Computed values

F2 Fe1 [C2/m, No. 12] by r²SCAN+U => magnetic moment per formula unit 1.33 μB
VF3 [P6/mmm] by r²SCAN+U => net moment 0.00 μB/formula unit
B-Ta2O5 by r2SCAN => magnetic moment 0.00 μB/formula unit
Bi1 Nb1 Sb2 Te6 [P1, No. 1] by r²SCAN+rVV10 => net moment 0.00 μB/formula unit
RuFeCoGa [P-42m] by PBEsol (remark: another spin order may be lower) => net magnetic moment 4.18 μB/formula unit
Ga1 Mn2 Mo1 [Fm-3m, No. 225] by BEEF-vdW (remark: doubtful) => total spin moment per formula unit 4.98 μB
Ga1 Gd1 Ge5 Mn6 [P6mm, No. 183] by PBE+U (remark: another spin order may be lower) => magnetic moment 4.34 μB per formula unit
Al2 Ga1 Mo1 Nb4 [I4/mcm, No. 140] by r2SCAN => magnetic moment 0.00 μB/formula unit
Co2 Fe1 Ga1 [Fm-3m, No. 225] by PBEsol => magnetic moment 5.00 μB per formula unit
Ba2Pt [R-3m] by r²SCAN+rVV10 => total spin moment per formula unit 0.00 μB
Pb3W2Tc2O13 [P1] by r2SCAN => total spin moment 0.00 μB/formula unit
Ba1 Cu1 F1 S1 [P4/nmm, No. 129] by r2SCAN => total magnetic moment 0.00 μB per formula unit